Simulation summary

With DFT (r2SCAN), we obtain for crystalline NbC on amorphous Al₂O₃, with 2 interfacial O atoms per nm² (remark: a learned potential made the glass; this method failed its lab check) an effective metal work function of 5.201 eV.